{"compound": "CsCa₄P₂As", "space_group": "P4/mmm, No. 123", "method": "r²SCAN", "volume of the unit cell [Å³]": 281.0, "number of formula units Z": 1}
{"compound": "Ni2Cu2Sn3", "space_group": "Amm2", "method": "LDA", "unit-cell volume (Z = 2) [Å³]": 225.8}
{"compound": "δ-WN", "space_group": "P-6m2", "method": "SevenNet-0 (machine-learned potential)", "volume of the conventional unit cell [Å³]": 20.80, "number of atoms in the cell": 2, "volume per atom [Å³]": 10.40}
{"compound": "Zr-Ag-In-Sn compound ZrAgInSn", "space_group": "Pmmm, No. 47", "method": "r²SCAN+SOC", "unit-cell volume (4 atoms) [Å³]": 83.80}
{"compound": "C14 TiZn2", "space_group": "P63/mmc", "method": "PET-OMat-S (machine-learned potential)", "volume of the unit cell (Z = 4) [Å³]": 182.4}
{"compound": "δ-hafnium(III) nitride", "method": "r²SCAN", "conventional cell volume [Å³]": 92.64, "number of formula units Z": 4}
{"compound": "Hg₂Mn₂STe₃", "space_group": "Pmmm, No. 47", "method": "GAM", "cell volume [Å³]": 227.1, "number of atoms in the cell": 8}
{"compound": "Li2CuW2O8", "space_group": "P-1", "method": "r²SCAN", "cell volume (13 atoms) [Å³]": 138.8}
{"compound": "Au₂SiP₂", "space_group": "Cmcm, No. 63", "method": "LDA", "cell volume V [Å³]": 375.7, "number of atoms in the cell": 20}
{"compound": "tungsten monosulfide", "space_group": "P6̄m2, No. 187", "method": "GGA-PBEsol", "unit cell volume [Å³]": 28.17, "number of formula units Z": 1}
{"compound": "zinc-blende copper monochloride", "method": "GFN1-xTB (tight binding)", "volume of the unit cell [Å³]": 167.1, "number of formula units Z": 4, "volume per atom [Å³]": 20.89}
{"compound": "CsCl-type YbAg", "method": "GGA-PBE", "unit-cell volume (2 atoms) [Å³]": 49.24, "volume per atom [Å³]": 24.62}
{"compound": "Zr₂TaGe₆ (zirconium tantalum germanide)", "space_group": "C222, No. 21", "method": "PET-MAD-S 1.6 (machine-learned potential)", "volume of the unit cell (Z = 2) [Å³]": 314.2}
{"compound": "CeRu₂Si₂ (cerium ruthenium silicide)", "space_group": "I4/mmm, No. 139", "method": "revTPSS", "unit cell volume (10 atoms) [Å³]": 166.2}
{"compound": "Cs₂Tl₃I₅ (cesium thallium iodide)", "space_group": "C2/m, No. 12", "method": "GGA-PBEsol", "cell volume V [Å³]": 945.1, "number of formula units Z": 2}
{"compound": "Nb2AlC MAX phase", "space_group": "P63/mmc", "method": "GGA-PBEsol", "volume of the conventional unit cell (Z = 2) [Å³]": 114.6}